Computed values

According to DFT (PBEsol), Sc5Mg3Rh2Cd2 in F-43m has a magnetic moment per formula unit of 0.00 μB. At the DFT (PBEsol) level, rhombohedral Ag1 Br2 Mn1 in R3m (remark: another spin order may be lower) shows a magnetic moment per formula unit of 4.20 μB. At the DFT (r2SCAN) level, trigonal Bi1 C2 In1 Zr3 in P3m1 shows a total magnetic moment of 0.00 μB/formula unit. According to r2SCAN+rVV10, tetragonal Ba1 S1 Se2 in P-42$_1$m has a magnetic moment of 0.00 μB/formula unit. According to DFT (r2SCAN), orthorhombic Mg3 Nb1 Rh4 in Pmmm has a net magnetic moment of 0.00 μB/formula unit. According to DFT (PBEsol), NiRhCo in P3m1 (remark: doubtful) has a total spin moment of 0.00 μB/formula unit. According to r2SCAN+rVV10, rhombohedral As1 Ge1 In1 Sn1 in R3m has a net magnetic moment per formula unit of 0.00 μB. At the DFT (r2SCAN) level, SrPt3O6 in Cmmm shows a total magnetic moment per formula unit of 0.00 μB. At the DFT (r2SCAN) level, cubic Hf1 La3 Pd12 in Im-3m shows a net moment of 0.00 μB per formula unit. According to WC, monoclinic Co2 Ni5 Pt2 in C2/m has a net moment of 7.78 μB per formula unit. At the DFT (r2SCAN) level, orthorhombic Ga2 Mg4 Pr1 in Cmmm (remark: 4f moments left out) shows a total magnetic moment of 0.00 μB per formula unit. At the DFT (r2SCAN) level, cubic Cu4 Hg1 Y1 in F-43m shows a net moment per formula unit of 0.00 μB.